First-principles data

Formula  Space group  Method  Unit cell volume [Å³]  Number of atoms in the cell
ScAlRu₂  Fm-3m  AM05  232.7  16